DFT results

[r2SCAN] Rb2Mn5S6 in Cm: net magnetic moment = 0.00 μB/formula unit